Calculated properties

[WC] IrSn2 in Fm-3m: density of states within about 0.2 eV of the Fermi level = 0.446 states/eV per atom, mean Fermi velocity = 7.519 10⁵ m/s